Computed values

With r²SCAN, we obtain for Ca2Ta2O7 (Cmc21) a frequency of the most intense IR-active phonon of 211 cm-1, an intensity of the strongest IR band of 2202 km/mol, a total integrated IR intensity of 14628 km/mol and a maximum polar LO phonon wavenumber of 883 cm-1.
With r²SCAN+rVV10 and r²SCAN, we obtain for BaCaMgP2 (Cmc21) a frequency of the most intense IR-active phonon of 228 cm-1, an intensity of the strongest IR band of 571 km/mol, a total integrated IR intensity of 2782 km/mol and a maximum polar LO phonon wavenumber of 377 cm-1.
Calculations on LiAgV2O4F4 (P2/c) with r²SCAN yield a frequency of the most intense IR-active phonon of 682 cm-1, an intensity of the strongest IR band of 1491 km/mol, a total integrated IR intensity of 8171 km/mol and a maximum polar LO phonon wavenumber of 979 cm-1.
With r²SCAN+U and HSE06, we obtain for Cu3NiO(PO4)2 (P21/c) a frequency of the most intense IR-active phonon of 997 cm-1, an intensity of the strongest IR band of 1049 km/mol, a total integrated IR intensity of 10076 km/mol and a maximum polar LO phonon wavenumber of 1169 cm-1.
Calculations on Sn3(PO4)2 (stannous orthophosphate) (P21/c) with r²SCAN yield a frequency of the most intense IR-active phonon of 1009 cm-1, an intensity of the strongest IR band of 1399 km/mol, a total integrated IR intensity of 10590 km/mol and a maximum polar LO phonon wavenumber of 1154 cm-1.
With r²SCAN, we obtain for α-PbAlO(BO3) a frequency of the most intense IR-active phonon of 1248 cm-1, an intensity of the strongest IR band of 1792 km/mol, a total integrated IR intensity of 6445 km/mol and a maximum polar LO phonon wavenumber of 1361 cm-1.
With r²SCAN, we obtain for BaIn(BF4)F2 (P1) a frequency of the most intense IR-active phonon of 1109 cm-1, an intensity of the strongest IR band of 772 km/mol, a total integrated IR intensity of 3305 km/mol and a maximum polar LO phonon wavenumber of 1158 cm-1.
Calculations on YBr3 (R-3) with r²SCAN+rVV10 and r²SCAN yield a frequency of the most intense IR-active phonon of 177 cm-1, an intensity of the strongest IR band of 389 km/mol, a total integrated IR intensity of 553 km/mol and a maximum polar LO phonon wavenumber of 246 cm-1.
Calculations on scheelite lutetium vanadate with r²SCAN yield a frequency of the most intense IR-active phonon of 744 cm-1, an intensity of the strongest IR band of 3420 km/mol, a total integrated IR intensity of 6205 km/mol and a maximum polar LO phonon wavenumber of 915 cm-1.
Calculations on La2PdO2 (I4/mmm) with r²SCAN yield a frequency of the most intense IR-active phonon of 309 cm-1, an intensity of the strongest IR band of 3226 km/mol, a total integrated IR intensity of 5448 km/mol and a maximum polar LO phonon wavenumber of 540 cm-1.
With r²SCAN+rVV10 and r²SCAN, we obtain for 3R-molybdenum sulfoselenide a frequency of the most intense IR-active phonon of 353 cm-1, an intensity of the strongest IR band of 41.9 km/mol, a total integrated IR intensity of 67.2 km/mol and a maximum polar LO phonon wavenumber of 443 cm-1.
With r²SCAN, we obtain for Ag4CdSi2S7 (Cc) a frequency of the most intense IR-active phonon of 429 cm-1, an intensity of the strongest IR band of 727 km/mol, a total integrated IR intensity of 4546 km/mol and a maximum polar LO phonon wavenumber of 577 cm-1.